{"compound": "AlMoO3", "space_group": "No. 11", "method": "r2SCAN+U", "elongation of the equilibrium crystal shape": 1.017, "flatness of the equilibrium crystal shape": 2.29, "area fraction of the dominant facet family in the Wulff shape [%]": 48, "mean surface energy of the equilibrium morphology [J m⁻²]": 0.95, "energy of formation of a 5 nm nanocrystal [eV/atom]": -2.462}
{"compound": "AgInCr4Se8", "space_group": "No. 216", "method": "DFT (r2SCAN)", "bulk modulus B [GPa]": 72}
{"compound": "Pr2O2(CN2)", "space_group": "No. 164", "method": "DFT (r2SCAN)", "band center of the strongest IR absorption [cm⁻¹]": 2101, "band strength A of the most intense IR absorption [km/mol]": 4262, "total IR intensity [km/mol]": 8301, "maximum polar-mode LO frequency ω_LO [cm⁻¹]": 2199}
{"compound": "PuSi(001) surface", "space_group": "No. 62", "system": "PuSi termination above PuSi", "method": "DFT (r2SCAN)", "isotropic part of the surface stress tensor (positive for tension) [N/m]": 1.0}
{"compound": "Nb (110)/single-layer MoTe2", "method": "r2SCAN+rVV10", "rigid work of separation [J m⁻²]": 1.53, "interlayer distance [Å]": 2.61, "WF of the contact [eV]": 4.67, "vacuum level shift on adding the 2D layer [eV]": -0.408}
{"compound": "ZrCrAl6", "space_group": "No. 123", "method": "DFT (r2SCAN)", "d ln M/d ln V": 1.34, "bulk modulus −V(∂P/∂V) [GPa]": 105}
{"compound": "Sc3NiSi2", "space_group": "No. 62", "method": "DFT (r2SCAN)", "bulk modulus B [GPa]": 97}
{"compound": "CoPt3", "space_group": "No. 129", "method": "EAM (force field)", "lowest zone-center optical phonon frequency (negative if imaginary) [cm⁻¹]": 44.14}